Crystal  Space group  Method  Result
Ti2Ru3RhAl2  P4/mmm  PBEsol  cell volume (Z = 1) 110.4 Å³
SnSi3C2Ge2  P-4m2  GFN1-xTB (tight binding)  cell volume 129.1 Å³; number of formula units Z 1; volume per atom 16.13 Å³
Tl2CuAgS2  P-4m2  r2SCAN+rVV10  cell volume (6 atoms) 131.3 Å³
LiInAs  P-3m1  PBEsol  cell volume 135.2 Å³; number of formula units Z 2
Tl2Cu2O3  C2/m  r²SCAN  cell volume (Z = 2) 244.9 Å³; volume per atom 17.49 Å³
AlCr2SeCl5  Cm  r2SCAN+rVV10  cell volume 422.8 Å³; number of atoms in the cell 18
BePbSn2As4  I-4  PET-MAD-S 1.6 (machine-learned potential)  cell volume 439.7 Å³; number of atoms in the cell 16
YSeS  P21/c  r²SCAN  cell volume 262.0 Å³; number of formula units Z 4